Computed values

Compound & Case & Theory & Energy relative to the unstrained cell [meV/atom] & Uniaxial stress, positive in tension [GPa] \\
\hline
zinc selenide & uniaxial strain ∥ [001]: -2.4%, transverse dimensions constant & GGA-PBEsol & 4.500 & -2.277 \\